Calculated properties

When Cu2MgO3 in Pmmn (at 600 K) is calculated with DFT (r2SCAN), the cubic forces at classical thermal displacements percent of harmonic is 27, the four phonon percent of heat carrying phonons scattering is 12 and the tunnelling percent of conductivity is 7.

When Ba₂SiSe₄ in P2₁/m is calculated with r²SCAN+rVV10, the calculated band gap is 2.8 eV.